Calculated properties

Crystal & Space group & Case & Theory & Maximum distance from Cu to its first-shell neighbors [Å] & Lattice strain Δd/d$_{0}$ of the (100) planes [%] \\
\hline
orthorhombic AgCuPd$_{6}$Ca$_{8}$ & Fmm2, no. 42 & biaxial ε$_{∥}$ = -3%, (100) plane & r2SCAN & 2.513 & 3.563 \\